Calculations on Pd2RhTe6 (C2/m) with r2SCAN+rVV10 yield a N(E_F) with SOC of 0.39 per eV per atom.
Calculations on C4H14Cl2N2 (P2_1/c) with r2SCAN+rVV10 yield an energy above hull (E_hull) of 64 meV per atom, an atomisation energy per atom of 3.85 eV/atom and a density ρ of 1.36 g/cm³.
Calculations on Sc14Hf14Ir19Pd2 (P1) (near configuration) with DFT-PBEsol yield a density of states N(E) averaged over approximately E_F ± 0.4 eV of 0.454 states/eV per atom.
Calculations on terbium chromate(V) (I4_122) with r2SCAN+U yield a shear modulus G of 50.4 GPa, a modulus of elasticity of 135 GPa, a Poisson's ratio (μ) of 0.34, a density ρ of 5.73 g/cm³, a bulk modulus B of 138 GPa and a universal elastic anisotropy index of 2.6.
Calculations on K3ScSb2S6 (C2/m) with r2SCAN+rVV10 yield a volume per atom of 24.6 Å^3/atom.
Calculations on LaRh2B2 (Fddd) with DFT (r2SCAN) yield a 11 component of the elastic stiffness tensor in Voigt notation of 206 GPa, a 12 component of the elastic stiffness tensor in Voigt notation of 135 GPa, a 13 component of the elastic stiffness tensor in Voigt notation of 162 GPa, a 22 component of the elastic stiffness tensor in Voigt notation of 290 GPa, a 23 component of the elastic stiffness tensor in Voigt notation of 108 GPa and a 33 component of the elastic stiffness tensor in Voigt notation of 240 GPa.
Calculations on a gallium substitutional on germanium in CuAlGeS4 (I-4) with r2SCAN with HSE06 band edges (remark: further charges may be stable) yield an E_ZPL (electron capture, initial charge 0) of 2.31 eV, a Franck-Condon shift d_FC for capture of an electron by a center of charge 0 of 0.19 eV, an average phonon energy for electron capture in charge state 0 of 37 meV, a lower bound on the Huang–Rhys factor S for electron capture in charge state 0 of 5.1, a classical electron capture barrier ΔE_b (initial charge 0) of 5.95 eV and an emission peak energy for radiative electron capture in charge state 0 of 2.12 eV.
Calculations on ZrIr6Si4 (P-6m2) with DFT (r2SCAN) yield a real relative permittivity (n² − k²) at 633 nm of 13 and an Im(ε) at 633 nm of 22.